Simulation summary

* Ho$_{6}$RhBi$_{2}$ in #189: r²SCAN+rVV10 mean Ho Bader volume 21.1 Å3, mean Rh Bader volume 35.0 Å3, mean Bi Bader volume 40.8 Å3
* Ra$_{2}$SrSe$_{3}$ in #164, Er atom occupying a Sr lattice site: r²SCAN+rVV10 with HSE06 band edges (remark: 4f levels left out) ε(+/0) − E$_{v}$ 2.92 eV, donor ionization energy (+/0) 0.04 eV
* Nb$_{3}$W$_{2}$Mo$_{3}$ in #2: r²SCAN+SOC DOS near E$_{F}$ (about ±0.2 eV) 0.454 states/eV per atom
* BaMg$_{3}$(CO$_{3}$)$_{4}$ in #155, T = 600 K: r2SCAN meta-GGA third- to second-order force ratio F$_{3}$/F$_{2}$ in percent at classical thermal displacements 18, percentage share of four-phonon interactions in the scattering of heat-conducting phonons 40, percentage contribution of tunneling to thermal conductivity 47
* monolayer GaTe in contact with Ti (10$\bar{1}$1): r²SCAN+rVV10 with HSE06 band edges (remark: the sheet didn't stay whole; this method failed a lab check: a barrier's change between two contacts, against spectra) φ$_{Bn}$ 0.978 eV, φ$_{Bp}$ 1.14 eV
* Li$_{3}$MgHf$_{8}$Zr$_{4}$N$_{16}$ in #123: r2SCAN meta-GGA bulk modulus B 240 GPa
* LaMo$_{2}$Si$_{2}$N in #139: SevenNet-l3i5 (machine-learned potential) (remark: doubtful: the cell is unstable against strain in DFT) bulk modulus B 179 GPa
* Ga5Al3Se7S in P3m1, at 1.5 GPa: HSE06+D3 calculated lowest direct band-gap energy E$_{dir}$ 1.833 eV, orientationally averaged effective hole mass (harmonic average) 0.485 m₀
* LaCu$_{2}$ZnAl in #119: r2SCAN meta-GGA CIE L* 81, CIELAB a* -2, CIE 1976 b* coordinate 4, CIELAB chroma 5
* selenium monosulfide in #1, (001) surface plane, outermost layer half a plane of Se, subsurface S, Se and Se, from the bulk band edges: HSE06 hybrid DFT E$_{vac}$ − E$_{VBM}$ 5.58 eV
* MgVN$_{2}$ in #166, (11$\bar{2}$0) surface plane, film 8.7 angstroms in thickness: r²SCAN+D3(BJ)-ATM work function φ 3.34 eV
* Sc$_{3}$MgRu$_{2}$ in #123: r2SCAN meta-GGA energy of the highest-frequency phonon mode 39 meV
* Mo$_{2}$Ir$_{5}$Pd in #38: r2SCAN meta-GGA E$_{form}$ -0.25 eV per atom
* HfZr$_{2}$Pt$_{4}$Sb$_{4}$ in #121, hole carriers: HSE06+SOC maximum power factor divided by relaxation time at 300 K with a Seebeck coefficient magnitude of at least 100 μV/K 13 ×10¹⁰ W/(m K² s)
* Ge$_{3}$Si$_{4}$ in #166: r2SCAN meta-GGA (remark: without LO-TO splitting) highest optical phonon frequency at Γ 491 cm⁻¹
* Pb4SeBr6 in Imm2: r²SCAN+rVV10 shifted to the HSE06 gap calculated absorption onset relative to the band gap 0.10 eV, photon energy at which the direct absorption coefficient reaches 10 μm⁻¹ 3.28 eV, direct optical absorption coefficient α at λ = 589 nm 0.00 per μm, photovoltaic efficiency limit of a 0.5 μm film from direct optical transitions 6.7 %
* Na$_{2}$ZnSnS$_{4}$ in #121: optB88-vdW average volume per atom 25.0 Å³/atom
* sinoite (disilicon dinitride oxide), hole carriers: HSE06+SOC (S²σ/τ)_max at T = 300 K 7.9 ×10¹⁰ W/(m K² s), (S²σ/τ)_max at T = 600 K 23 ×10¹⁰ W/(m K² s), (S²σ/τ)_max at T = 900 K 36 ×10¹⁰ W/(m K² s)
* BaTb$_{2}$S$_{4}$ in #62, Cr atom occupying a Tb lattice site, 4c (0.08, 0.25, 0.9): r²SCAN+rVV10 with HSE06 band edges (remark: further charges may be stable; 4f levels left out) acceptor ionization energy (0/−) 2.36 eV, E$_{c}$ − ε(0/−) 0.22 eV
* vanadium(III) phosphate in #62: HSE06 hybrid DFT calculated VBM–CBM gap 3.44 eV
* La$_{3}$YS$_{6}$ in #148: r²SCAN+rVV10 elastic modulus c$_{15}$ 3.3 GPa
* BaRhIn2 in Cmcm: r2SCAN meta-GGA In 5p orbital occupancy per atom 2.2, centroid of the occupied In 5p PDOS (E$_{F}$ = 0) -2.46 eV
* MgV$_{6}$O$_{5}$F$_{19}$ in #1: r²SCAN+U+rVV10 maximum spin moment within an atomic sphere 0.73 Bohr magnetons
* ZrRu2 on AlN(10-10): r2SCAN meta-GGA interfacial energy 1.89 J/m^2